First-principles data

LaPdGe2 in Cmcm / r2SCAN meta-GGA / ρλ figure of merit along the worst transport axis 41.0 ×10⁻¹⁶ Ω m²
BiMg3Zn in P21/m, monoclinic / r2SCAN meta-GGA / ρλ figure of merit along the worst transport axis 32.1 ×10⁻¹⁶ Ω m²
AsSeY2 in R-3m, rhombohedral / r2SCAN meta-GGA / ρλ figure of merit along the worst transport axis 19.0 ×10⁻¹⁶ Ω m²
Ag4InMg in C2/m, monoclinic / r2SCAN meta-GGA / ρλ figure of merit along the worst transport axis 11.2 ×10⁻¹⁶ Ω m²
O4Rb3Tl2 in C2/c, monoclinic / r2SCAN meta-GGA / ρλ figure of merit along the worst transport axis 468 ×10⁻¹⁶ Ω m²
CuMn3Pt4 in Pmmm, orthorhombic / r2SCAN meta-GGA / ρλ figure of merit along the worst transport axis 22.8 ×10⁻¹⁶ Ω m² / spin polarization of the current 32 %
Pd4Pt in I4/m, tetragonal / r2SCAN meta-GGA / ρλ figure of merit along the worst transport axis 7.19 ×10⁻¹⁶ Ω m² / spin polarization of the current 4 %
B2Ni6Zn in Immm, orthorhombic / r2SCAN meta-GGA / ρλ figure of merit along the worst transport axis 19.7 ×10⁻¹⁶ Ω m²
AgCa2Ni3Sb4 in P-4m2, tetragonal / r2SCAN meta-GGA / ρλ figure of merit along the worst transport axis 29.8 ×10⁻¹⁶ Ω m²
Ta4V9 in R-3m, rhombohedral / r2SCAN meta-GGA / ρλ figure of merit along the worst transport axis 22.4 ×10⁻¹⁶ Ω m² / spin polarization of the current -12 %
ordered Na0.5Li1.5Ge in Pnma, orthorhombic / r2SCAN meta-GGA / ρλ figure of merit along the worst transport axis 203 ×10⁻¹⁶ Ω m²
YSc2As in Cmcm / r2SCAN meta-GGA / ρλ figure of merit along the worst transport axis 79.4 ×10⁻¹⁶ Ω m²
Ba2Ag5In3 in Ibam / r2SCAN meta-GGA / ρλ figure of merit along the worst transport axis 33.9 ×10⁻¹⁶ Ω m²
RhIn2Sn in Cmcm / r2SCAN meta-GGA / ρλ figure of merit along the worst transport axis 21.0 ×10⁻¹⁶ Ω m²
Ag2Ga3La2 in C2/m, monoclinic / r2SCAN meta-GGA / ρλ figure of merit along the worst transport axis 24.5 ×10⁻¹⁶ Ω m²
BCa2Ir2Sn2 in C2/m, monoclinic / r2SCAN meta-GGA / ρλ figure of merit along the worst transport axis 67.0 ×10⁻¹⁶ Ω m²
Al2Rh in I4/mmm, tetragonal / r2SCAN meta-GGA / ρλ figure of merit along the worst transport axis 18.0 ×10⁻¹⁶ Ω m²
CuNi6Ti in P4/mmm, tetragonal / r2SCAN meta-GGA / ρλ figure of merit along the worst transport axis 12.1 ×10⁻¹⁶ Ω m² / spin polarization of the current -1 %
Ir3MgSi4Y2 in P-4m2, tetragonal / r2SCAN meta-GGA / ρλ figure of merit along the worst transport axis 35.0 ×10⁻¹⁶ Ω m²
GaLa4OSn in Cmcm, orthorhombic / r2SCAN meta-GGA / ρλ figure of merit along the worst transport axis 38.6 ×10⁻¹⁶ Ω m²
AsSe2Sn6Te3 in C2/m, monoclinic / r2SCAN+rVV10 / ρλ figure of merit along the worst transport axis 29.7 ×10⁻¹⁶ Ω m²
MgTc2Zr3 in P4/mmm, tetragonal / r2SCAN meta-GGA / ρλ figure of merit along the worst transport axis 18.6 ×10⁻¹⁶ Ω m²
Ti2FeGa2 in I41/amd / r2SCAN meta-GGA / ρλ figure of merit along the worst transport axis 112 ×10⁻¹⁶ Ω m² / spin polarization of the current -63 %
Ga2Mn2Zn in C2/m, monoclinic / r2SCAN meta-GGA / ρλ figure of merit along the worst transport axis 37.2 ×10⁻¹⁶ Ω m²
Zr2BSe in R-3m / r2SCAN meta-GGA / ρλ figure of merit along the worst transport axis 91.0 ×10⁻¹⁶ Ω m²
CaNb3Se6 in P63/mcm, hexagonal / r2SCAN meta-GGA / ρλ figure of merit along the worst transport axis 120 ×10⁻¹⁶ Ω m²
Pd5AlSe in P4/mmm / r2SCAN meta-GGA / ρλ figure of merit along the worst transport axis 18.5 ×10⁻¹⁶ Ω m²
Ga2La5Sn5 in C2/m, monoclinic / r2SCAN meta-GGA / ρλ figure of merit along the worst transport axis 45.8 ×10⁻¹⁶ Ω m²
IrSc3Si3 in C2/m, monoclinic / r2SCAN meta-GGA / ρλ figure of merit along the worst transport axis 31.1 ×10⁻¹⁶ Ω m²
Ba2La3Se6 in C2/m, monoclinic / r2SCAN+rVV10 / ρλ figure of merit along the worst transport axis 50.7 ×10⁻¹⁶ Ω m²
Au2SnSr8 in C2/m, monoclinic / r2SCAN meta-GGA / ρλ figure of merit along the worst transport axis 56.5 ×10⁻¹⁶ Ω m²
Cr2Mo3V2 in C2/m, monoclinic / r2SCAN meta-GGA / ρλ figure of merit along the worst transport axis 22.1 ×10⁻¹⁶ Ω m²